{"compound": "Mg4Ag5Ga2", "space_group": "C2/m", "method": "DFT (r2SCAN)", "mean atoms-in-molecules (AIM) charge on Mg [e]": 1.55, "mean atoms-in-molecules (AIM) charge on Ag [e]": -0.99, "mean atoms-in-molecules (AIM) charge on Ga [e]": -0.61}
{"compound": "TbB3O6", "space_group": "C2/c", "method": "DFT (r2SCAN)", "mean atoms-in-molecules (AIM) charge on Tb [e]": 2.32, "mean atoms-in-molecules (AIM) charge on B [e]": 2.44, "mean atoms-in-molecules (AIM) charge on O [e]": -1.61}
{"compound": "Ni21Si2B6", "space_group": "No. 225", "method": "DFT (r2SCAN)", "mean atoms-in-molecules (AIM) charge on Ni [e]": 0.02, "mean atoms-in-molecules (AIM) charge on Si [e]": 0.66, "mean atoms-in-molecules (AIM) charge on B [e]": -0.29}
{"compound": "Cs2PbGeBr6", "space_group": "Fm-3m", "method": "r²SCAN+rVV10", "mean atoms-in-molecules (AIM) charge on Cs [e]": 0.88, "mean atoms-in-molecules (AIM) charge on Pb [e]": 1.16, "mean atoms-in-molecules (AIM) charge on Ge [e]": 1.02, "mean atoms-in-molecules (AIM) charge on Br [e]": -0.66}
{"compound": "LiCo5S8", "space_group": "No. 216", "method": "DFT (r2SCAN)", "mean atoms-in-molecules (AIM) charge on Li [e]": 0.86, "mean atoms-in-molecules (AIM) charge on Co [e]": 0.81, "mean atoms-in-molecules (AIM) charge on S [e]": -0.62}
{"compound": "La2Pt8Sn", "space_group": "No. 38", "method": "DFT (r2SCAN)", "mean atoms-in-molecules (AIM) charge on La [e]": 1.77, "mean atoms-in-molecules (AIM) charge on Pt [e]": -0.53, "mean atoms-in-molecules (AIM) charge on Sn [e]": 0.73}
{"compound": "La2AuZn5", "space_group": "No. 63", "method": "DFT (r2SCAN)", "mean atoms-in-molecules (AIM) charge on La [e]": 1.50, "mean atoms-in-molecules (AIM) charge on Au [e]": -1.38, "mean atoms-in-molecules (AIM) charge on Zn [e]": -0.32}
{"compound": "Na2MnHf2Te6", "space_group": "C2/m", "method": "r²SCAN+rVV10", "mean atoms-in-molecules (AIM) charge on Na [e]": 0.85, "mean atoms-in-molecules (AIM) charge on Mn [e]": 1.04, "mean atoms-in-molecules (AIM) charge on Hf [e]": 1.89, "mean atoms-in-molecules (AIM) charge on Te [e]": -1.08}